DFT results

r2SCAN run on lithium strontium orthosilicate (Li₂SrSiO₄) (I4̄2m) finished: energy of formation = -2.9 eV per atom
r2SCAN run on RbGd(SO₄)₂·H₂O (P2₁/c) finished: energy above hull = 0.0 meV/atom, cohesive energy = 4.74 eV/atom, density = 3.84 g/cm³
r²SCAN with spin–orbit coupling run on cubic double perovskite strontium aluminum niobate, p-type transport finished: Seebeck coefficient at 600 K (doping 1e+18 per cm³) = 801 μV/K, Seebeck coefficient at 600 K (doping 1e+19 per cm³) = 603 μV/K, Seebeck coefficient at 600 K (doping 1e+20 per cm³) = 405 μV/K, Seebeck coefficient at 600 K (doping 1e+21 per cm³) = 212 μV/K
r2SCAN run on TlSr₂OsO₆ (P1) finished: other spins edge below the valence band top = 0.58 eV, other spins edge above the conduction band bottom = 0.08 eV
PBE0 run on fluorite-type chromium dioxide finished: net moment = 0.7 μB per atom [observed: CrO2 (P42/mnm): saturation moment per atom 0.67 μB (approximate)]
r²SCAN+rVV10 run on KLaTeSe (R3m) finished: volume = 35 Å³ per atom
r2SCAN run on L12 ZrIr3 (Pm-3m) finished: unscreened plasma energy of free electrons = 6.25 eV, lowest plasmon = 13.76 eV, sunlight absorbed by an opaque piece = 40 %, daylight through a 10 nm film = 23 %, mean interband ε2 from 800 to 2500 nm = 37
r2SCAN run on Rh4ZnGa3 (R-3m) finished: states at the Fermi level per eV per atom of its element (Rh 4d) = 0.24, states at the Fermi level per eV per atom of its element (Zn 3d) = 0.008, states at the Fermi level per eV per atom of its element (Ga 4s) = 0.013, states at the Fermi level per eV per atom of its element (Ga 4p) = 0.083
r2SCAN run on Ga₈P₇Sb (I4̄2m) finished: calculated band gap = 1.5 eV
r²SCAN with HSE06 band edges run on CsTa3O6(SeO3)2 (P-3m1), Cl on O's site, site 6i at 0.49 0.51 0.82, in the growth that favours it most finished: formation energy with Fermi level in mid gap = 0.85 eV
r2SCAN run on Cu₅Ga₆ (Immm) finished: interband ε2 (3 eV) = 7.9, interband ε2 (5 eV) = 7.2
PBEsol run on Ti₅Ge (Cmmm), in the unit cell of Ti₅Sn finished: lowest optical phonon at the zone centre (negative if imaginary) = 138.2 cm⁻¹
r2SCAN run on ScTiGa (P4/nmm) finished: plasma frequency = 3.11 eV, rms Fermi velocity = 3.46 ×10⁵ m/s, resistivity times mean free path = 18.5 ×10⁻¹⁶ Ω m², lowest plasma frequency = 1.69 eV, highest plasma frequency = 3.61 eV, resistivity times mean free path along best axis = 14.1 ×10⁻¹⁶ Ω m²
r2SCAN run on Ac₂MnSnO₆ (C2/m), Sn-119 Moessbauer spectrometry finished: isomer shift against CaSnO3 or SnO2 (Sn) = 0.23 mm/s, quadrupole splitting (Sn) = 0.12 mm/s, field gradient Vzz (Sn) = -1.44 ×10²¹ V/m², field gradient's asymmetry (Sn) = 0.45
r2SCAN run on CaMgPt2P2 (Pmc21) finished: resistivity times mean free path along worst axis = 108 ×10⁻¹⁶ Ω m²
r²SCAN+D3(BJ) run on Y₃Ag₃Al₈ (C2/m) finished: density of states within about 0.4 eV of the Fermi level = 0.324 states/eV per atom